RPBE gives the (101) surface of LaIrP (space group I41md) an energy of carbon adsorption with the revised Perdew–Burke–Ernzerhof (RPBE) functional of 2.22 eV.
RPBE gives a (10-10) slab of trigonal NiPtSb₂ (nickel platinum antimonide) (space group P-3m1) an energy of carbon adsorption with the revised Perdew–Burke–Ernzerhof (RPBE) functional of 4.01 eV, a ΔE_ads(CH₃) at the RPBE level of 1.11 eV and a ΔE_C* − ΔE_CH₃* from RPBE of 2.90 eV.